Simulation summary

1. orthorhombic Nb₆MoW₃ (Amm2, #38): SG4 unit cell volume (20 atoms) 333.3 Å³
2. orthorhombic CsK₃Sc₄Te₈ (Imm2, #44): r²SCAN unit cell volume 1079 Å³, number of atoms in the cell 32, volume per atom 33.73 Å³
3. monoclinic Gd₂Zr₂O₇ (gadolinium zirconate) (C2/m, #12): rigid-ion Morse (force field) unit cell volume 382.6 Å³, number of atoms in the cell 22
4. trigonal SrMn₂As₂ (P-3m1, #164): r²SCAN unit cell volume (Z = 1) 116.2 Å³